Simulation summary

When Sn<sub>2</sub>CaSrO<sub>6</sub> (Pmc2<sub>1</sub>) is calculated with r2SCAN, the electronic part of the relative permittivity (ε<sub>el</sub>) is 3.97, the phonon contribution to the static permittivity is 12.0, the index of refraction (n) is 1.99, the Δn is 0.006, the electronic zero-frequency reflectivity R(0) is 0.110 and the α<sub>e</sub> is 15.3 Å³ per formula unit.
We ran HSE06 on Au<sub>2</sub>BaSiSe<sub>3</sub>S (P1) and found that its electronic part of the relative permittivity (ε<sub>el</sub>) is 6.23, its index of refraction (n) is 2.50, its Δn is 0.253, its electronic zero-frequency reflectivity R(0) is 0.183 and its α<sub>e</sub> is 31.8 Å³ per formula unit.
When Ba2BiScO6 (Fm-3m) is calculated with HSE06, the electronic part of the relative permittivity (ε<sub>el</sub>) is 4.33, the index of refraction (n) is 2.08, the Δn is 0.000, the electronic zero-frequency reflectivity R(0) is 0.123 and the α<sub>e</sub> is 18.5 Å³ per formula unit.
Experiment gives AlAs (F-43m) an electronic permittivity of 8.5. When zinc-blende AlAs (F-43m) is calculated with HSEsol, the electronic part of the relative permittivity (ε<sub>el</sub>) is 8.20, the lowest optical phonon frequency at Γ is 365 1/cm and the highest zone-centre vibrational frequency including the LO shift is 406 1/cm.
We ran HSE06 on U<sub>3</sub>SrK<sub>4</sub>O<sub>12</sub> (Im-3m) and found that its electronic part of the relative permittivity (ε<sub>el</sub>) is 3.69, its index of refraction (n) is 1.92, its Δn is 0.000, its electronic zero-frequency reflectivity R(0) is 0.099 and its α<sub>e</sub> is 37.2 Å³ per formula unit.
When Mo<sub>3</sub>Bi<sub>10</sub>O<sub>24</sub> (C2) is calculated with r2SCAN, the electronic part of the relative permittivity (ε<sub>el</sub>) is 5.14, the phonon contribution to the static permittivity is 26.4, the index of refraction (n) is 2.27, the Δn is 0.053, the electronic zero-frequency reflectivity R(0) is 0.150 and the α<sub>e</sub> is 80.7 Å³ per formula unit.
We ran HSE06 on AgGeF<sub>6</sub> (P-1) and found that its electronic part of the relative permittivity (ε<sub>el</sub>) is 2.48, its index of refraction (n) is 1.57, its Δn is 0.173, its electronic zero-frequency reflectivity R(0) is 0.050 and its α<sub>e</sub> is 8.16 Å³ per formula unit.
When ZnCdTeSe (I2<sub>1</sub>2<sub>1</sub>2<sub>1</sub>) is calculated with HSE06, the electronic part of the relative permittivity (ε<sub>el</sub>) is 6.72, the index of refraction (n) is 2.59, the Δn is 0.026, the electronic zero-frequency reflectivity R(0) is 0.197 and the α<sub>e</sub> is 17.6 Å³ per formula unit.
As measured, Pb4O2(SO4)(OH)2 (P-1) has a refractive index of 2.1 (powder). We ran r2SCAN and r2SCAN+rVV10 on Pb4O2(SO4)(OH)2 (P-1) and found that its electronic part of the relative permittivity (ε<sub>el</sub>) is 4.04, its phonon contribution to the static permittivity is 11.9, its index of refraction (n) is 2.01, its Δn is 0.127, its electronic zero-frequency reflectivity R(0) is 0.113 and its α<sub>e</sub> is 27.3 Å³ per formula unit.
When olivine-type CaYGaO4 (Pnma) is calculated with r2SCAN, the electronic part of the relative permittivity (ε<sub>el</sub>) is 3.42, the phonon contribution to the static permittivity is 7.18, the index of refraction (n) is 1.85, the Δn is 0.003, the electronic zero-frequency reflectivity R(0) is 0.089 and the α<sub>e</sub> is 10.5 Å³ per formula unit.
We ran r2SCAN and r2SCAN+rVV10 on AgP<sub>15</sub> (P-1) and found that its electronic part of the relative permittivity (ε<sub>el</sub>) is 10.1, its phonon contribution to the static permittivity is 0.54, its index of refraction (n) is 3.17, its Δn is 0.680, its electronic zero-frequency reflectivity R(0) is 0.271 and its α<sub>e</sub> is 58.2 Å³ per formula unit.
We ran r2SCAN and HSE06 on ScCu<sub>3</sub>O<sub>6</sub> (Cmmm) and found that its electronic part of the relative permittivity (ε<sub>el</sub>) is 9.73, its phonon contribution to the static permittivity is 8.02, its index of refraction (n) is 3.12, its Δn is 0.088, its electronic zero-frequency reflectivity R(0) is 0.265 and its α<sub>e</sub> is 18.0 Å³ per formula unit.
We ran r2SCAN and r2SCAN+rVV10 on SrBa<sub>2</sub>S<sub>3</sub> (P-3m1) and found that its electronic part of the relative permittivity (ε<sub>el</sub>) is 4.40, its phonon contribution to the static permittivity is 7.45, its index of refraction (n) is 2.10, its Δn is 0.004, its electronic zero-frequency reflectivity R(0) is 0.126 and its α<sub>e</sub> is 23.4 Å³ per formula unit.
We ran r2SCAN and r2SCAN+rVV10 on NbAgCs<sub>2</sub>Se<sub>4</sub> (Fddd) and found that its electronic part of the relative permittivity (ε<sub>el</sub>) is 4.39, its phonon contribution to the static permittivity is 2.27, its index of refraction (n) is 2.09, its Δn is 0.283, its electronic zero-frequency reflectivity R(0) is 0.125 and its α<sub>e</sub> is 34.9 Å³ per formula unit.
We ran LDA on double perovskite NbInSr<sub>2</sub>O<sub>6</sub> (P2<sub>1</sub>/c) and found that its electronic part of the relative permittivity (ε<sub>el</sub>) is 4.73.
When Nd<sub>4</sub>N<sub>2</sub>Se<sub>3</sub> (C2/c) is calculated with HSE06, the electronic part of the relative permittivity (ε<sub>el</sub>) is 6.71, the index of refraction (n) is 2.59, the Δn is 0.065, the electronic zero-frequency reflectivity R(0) is 0.196 and the α<sub>e</sub> is 34.0 Å³ per formula unit.